Calculated properties

HSE run on amorphous Hf2Si2O5N2, W on Hf's site (remark: this method missed its lab check in oxides; a learned potential made the glass) finished: spread (1σ) across sites of the vertical defect level above E_v for charge +2 to +1 = 0.28 eV, spread (1σ) across sites of the vertical defect level above E_v for charge +1 to +2 = 0.36 eV, spread (1σ) across sites of the vertical defect level above E_v for charge +1 to 0 = 0.27 eV, spread (1σ) across sites of the vertical defect level above E_v for charge 0 to +1 = 0.34 eV, spread (1σ) across sites of the vertical defect level above E_v for charge -1 to 0 = 0.28 eV
HSE run on amorphous Zr2Al2O7, Ce on Zr's site (remark: this method missed its lab check; a learned potential made the glass) finished: spread (1σ) across sites of the vertical defect level above E_v for charge 0 to -1 = 0.14 eV, spread (1σ) across sites of the vertical defect level above E_v for charge -1 to 0 = 0.38 eV
HSE run on a-O-Al-Si (25 at.% Al and 12.5 at.% Si, balance O), Cr-on-Al substitution (remark: this method missed its lab check; a learned potential made the glass; HSE06 spreads holes too much in silica) finished: spread (1σ) across sites of the vertical defect level above E_v for charge +2 to +1 = 0.71 eV, spread (1σ) across sites of the vertical defect level above E_v for charge +1 to 0 = 0.73 eV, spread (1σ) across sites of the vertical defect level above E_v for charge 0 to -1 = 0.34 eV, spread (1σ) across sites of the vertical defect level above E_v for charge -1 to 0 = 0.67 eV